Calculated properties

Ti₃Fe₅RuSi₃ in Imm2, no. 44
functional: PBEsol
unit-cell volume: 276.0 Å³
number of formula units Z: 2